| Formula | Symmetry | System | Theory | Result |
|---|---|---|---|---|
| Co4 Pa3 Sn4 Th1 | P-43m | - | DFT (r2SCAN) | resistivity at 300 K of a square wire 8 nm wide in r2SCAN 243.4 μΩ cm |
| Ag1 Zn1 | P4/mmm | applied [110]–[001] shear of +3% | DFT (PBEsol) | density of states within about 0.2 eV of the Fermi level 0.242 states/eV per atom; mean Fermi velocity 14.31 10⁵ m/s; energy relative to the unstrained cell 2.403 meV/atom; shear stress 1.821 GPa |
| alpha-Pt2Si | - | (001)-plane biaxial strain: +1%, cell clamped out of plane | DFT (PBE) | density of states within about 0.2 eV of the Fermi level 0.264 states/eV per atom; mean Fermi velocity 9.990 10⁵ m/s; energy relative to the unstrained cell 4.977 meV/atom; mean in-plane stress, positive in tension 4.728 GPa |
| I3 Mg1 Rb1 | P6_3/mmc | - | r2SCAN+rVV10 | density 4.17 g/cm³; energy above competing phases 26 meV/atom; cohesive energy 2.81 eV/atom |
| Al1 As2 B1 | R3m | - | DFT (PBE) | hole mass (harmonic mean over directions) 0.201 m_e |
| Cs1 Pb1 Rh3 Te2 | R-3m | - | DFT (r2SCAN) | largest atomic moment 0.37 μB; magnetisation 0.06 T; size of the spin polarisation at Fermi level 25 %; lead of parallel spins over the best other order -0.1 meV per magnetic atom |
| C2 Ta3 V1 | P3m1 | - | RPBE | density of states within about 0.2 eV of the Fermi level 0.331 states/eV per atom |
| cristobalite-like BPO4 | - | - | HSE06@PBE | theoretical smallest direct gap 9.639 eV |
| Cd2 Mn1 O6 Ti1 | R3 | - | DFT (PBE) | density 5.93 g/cm³; energy above competing phases 24 meV/atom; cohesive energy 4.79 eV/atom |
| Li5Si3B5O16 | P-4 | - | DFT (r2SCAN) | formation energy -2.69 eV/atom |
| As1 Nb1 O4 | Pna2_1 | ε = +2.4% along [001], all other strain components zero | HSE06@PBE | theoretical smallest direct gap 4.524 eV |
| gamma-TiAl | - | 4 GPa | PET-OMat-S (machine-learned potential) | lowest optical phonon at the zone centre (negative if imaginary) 272.5 cm⁻¹ |
| Cl3 Th1 | P6_3/m | - | DFT (r2SCAN) | density 5.21 g/cm³; cohesive energy 4.76 eV/atom |
| Ac1 Sr1 Tl2 | Fm-3m | - | DFT (r2SCAN) | formation energy -0.50 eV/atom |
| In2AlP2As | I-4m2 | - | PET-OMAD-S (machine-learned potential) | volume 24.5 Å³/atom |
| RbB2F7 | P1 | - | r2SCAN, of the electrons alone, at long wavelengths | birefringence 0.013; refractive index 1.338 |